Computed values

According to HSE06 with spin–orbit coupling, Sr3Ga2P4 (Pnnm) has an intrinsic Seebeck coefficient at 600 K of -219 μV/K and an intrinsic Seebeck coefficient at 900 K of -206 μV/K.

According to HSE06, NiPt2Cu (Pmmm) has a calculated band gap of 0.0 eV.

At the r2SCAN+U level, a disordered solid solution of Ni0.75Fe0.25Ta2O6 (P42/mnm) shows a ΔH_mix of 0.5 meV atom⁻¹, a mixing enthalpy interaction parameter of 0.025 eV per shared site, a mass density of 8.35 g cm⁻³ and a volume expansion relative to Vegard's rule of 0.0 %.

According to r²SCAN, NaYO2 (C2/c) has an ε∞ of 3.42, an ionic dielectric constant of 11.6, a refractive index of 1.85, an optical anisotropy Δn of 0.093, a sub-gap reflectivity R of 0.089 and an electronic polarizability volume of 5.80 Å³ per formula unit.

According to r²SCAN, CaIrGa4 (Pmma) has a calculated band gap with SOC of 0.00 eV.

According to r2SCAN+rVV10, PtGeTe (P213) has an E_f of -0.5 eV/atom.

At the r2SCAN+U level, Zn2WO4 (P4122) shows a magnetic moment of 0.0 Bohr magnetons per atom.

At the r²SCAN level, Ni3AuZn2 (P4/mmm) shows a perceptual lightness L* of 80, a colour parameter a* of 1, a yellowness (b*) of 10 and a CIELAB chroma of 10.

At the r²SCAN level, Sr2SeS (R-3m) shows an E_f of -2.4 eV/atom.

At the r²SCAN level, CoPt6Cu (P4/mmm) shows a Co 3d orbital occupancy per atom of 7.5, an occupied Co 3d band center relative to the Fermi level of -2.93 eV, a Pt 5d orbital occupancy per atom of 9.0, an occupied Pt 5d band center relative to the Fermi level of -3.56 eV, a Cu 3d orbital occupancy per atom of 9.7 and an occupied Cu 3d band center relative to the Fermi level of -2.33 eV.

According to r²SCAN, LaPd2Sb (R-3m) has a Sb 5s orbital occupancy per atom of 1.5, an occupied Sb 5s band center relative to the Fermi level of -10.28 eV, a Sb 5p orbital occupancy per atom of 3.6 and an occupied Sb 5p band center relative to the Fermi level of -3.51 eV.

At the r²SCAN level, Ti4VRh3 (P4/mmm) shows a distance between the nearest titanium and rhodium atoms of 2.64 Å and a distance between the nearest titanium and vanadium atoms of 2.68 Å.

At the LDA level, Ba2SrAlO (P4/mmm) shows an E_f of -1.4 eV/atom.

According to r²SCAN, BaGeB2Se6 (P1) has an average on-site harmonic force constant for barium of 39 N/m, an average on-site harmonic force constant for germanium of 219 N/m, an average on-site harmonic force constant for boron of 193 N/m and an average on-site harmonic force constant for selenium of 149 N/m.

At the HSE06 level, SmBiTe3 (R3m) (remark: 4f levels left out) shows a calculated minimum direct band gap of 1.45 eV.

According to HSE06, SbAlO3 (R3m) has a V/N of 11 Å^3/atom.

At the HISS level, ZrCoGe (Pnma) (+2% uniaxial strain along [010]) shows a calculated band gap of 0.0 eV.

According to r2SCAN+rVV10, C14H13AgF6N5P (P-1) has a ⟨q_Bader⟩(Ag) of 0.63 e, a ⟨q_Bader⟩(C) of 0.32 e, a ⟨q_Bader⟩(P) of 3.99 e, a ⟨q_Bader⟩(N) of -1.13 e, a ⟨q_Bader⟩(H) of 0.11 e and a ⟨q_Bader⟩(F) of -0.83 e.

According to r2SCAN+rVV10, HfP2O6F2 (P-3m1) has a hafnium phonon band centre of 162 cm⁻¹, a phosphorus phonon band centre of 672 cm⁻¹, an oxygen phonon band centre of 511 cm⁻¹ and a fluorine phonon band centre of 378 cm⁻¹.

According to r2SCAN+rVV10, the 121Sb Mössbauer spectrum of MgSb2Se4 (C2/m) has a Sb IS vs. InSb of -6.25 mm/s, a quadrupolar coupling constant at the Sb nucleus of 6.66 mm/s, a Sb-site Vzz of -15.2 ×10²¹ V/m² and an EFG asymmetry (Sb) of 0.04.

According to r2SCAN+rVV10, Y2SbP (R-3m) has an incompressibility of 78 GPa.

At the r²SCAN level, NiPt2 (Immm) shows a ⟨q_Bader⟩(Ni) of 0.47 e and a ⟨q_Bader⟩(Pt) of -0.24 e.

At the derived from AMSET without the carriers' screening of phonons (r2SCAN's bands fitted to HSE06's, with spin-orbit coupling), and from the phonons' Boltzmann equation (r2SCAN+rVV10) level, Bi4In2S9 (P-3c1) shows a dimensionless figure of merit at 600 K, optimized over hole concentration, with the phonon thermal conductivity scaled from 300 K of 0.199.

According to r2SCAN+rVV10, Cr(110) on La-ended La2SiO5(010) (X1 oxyorthosilicate structure) (remark: this method failed a lab check: a work of adhesion's change between two substrates) has a W_sep of 1.37 J/m2, a work of adhesion (limited to the metal's work of cohesion) of 1.37 J/m2 and a Young–Dupré contact angle of 124 deg.

At the PBEsol with spin–orbit coupling level, InTe (Fm-3m) shows a ΔSC of 0.28 meV, a relative width of the superconducting gap distribution of 27 %, a λL of 37 nm, a ξ of 500 nm, a Sommerfeld constant γ including the electron-phonon factor (1 + λ) of 3.3 mJ/(K² mol of formula units) and a density of states at the Fermi level for both spins of 0.43 per eV per atom.

At the GGA-PBE level, rock-salt EuTe (Fm-3m) shows an E_f of -1.7 eV/atom. Measurements on it find a formation enthalpy of -389.9 kJ/mol.

According to r²SCAN, Ra2Mg(BO3)2 (R-3m) has an E_f of -2.9 eV/atom.

According to r²SCAN, Lu2Si2O7 (lutetium pyrosilicate) (P21/c) (T = 600 K) has a force from third-order IFCs as % of that from second-order IFCs at classical thermal displacements of 19, a percentage of the inverse lifetime of heat-carrying phonons due to four-phonon collisions of 15 and a percentage of κ_lat carried by phonon coherences of 14.

According to r2SCAN with HSE06 band edges, the point defect La_Sr in Sr2(CN2)Cl2 (C2/m) (under the most favorable growth conditions for the defect) has a defect formation energy at the valence band maximum (q = +1) of -2.72 eV, a defect formation energy at the valence band maximum (q = 0) of 1.83 eV, a defect formation energy at the valence band maximum (q = -1) of 6.11 eV, a defect formation energy at the valence band maximum (q = -2) of 11.76 eV and a defect formation energy at the valence band maximum (q = -3) of 17.89 eV.

At the r2SCAN+rVV10 level, Nb2Se9 (P-1) shows a me* at 11° from a of 0.61 m₀, an electron effective mass at 12° from the normal to the ac plane of 2.4 m₀ and an electron effective mass at 4° from the normal to the ab plane of 5.0 m₀.

At the r²SCAN level, La2Y2Pt3 (I213) shows a density of states at the Fermi energy including spin-orbit interaction of 0.67 per eV per atom and a cohesive energy including spin-orbit coupling of 5.58 eV/atom.

According to r2SCAN+rVV10, CsGdTe4 (P4/nbm) has a V/N of 37 Å^3/atom.